Q: What does r2SCAN meta-GGA give for Y3Co (Pnma)?
A: The unit cell volume is 422.6 Å³ and the number of atoms in the cell is 16.

Q: What does SevenNet-l3i5 (machine-learned potential) give for NiCu2 (Fm-3m)?
A: The cell volume V is 165.0 Å³, the number of formula units Z is 4 and the volume per atom is 13.75 Å³.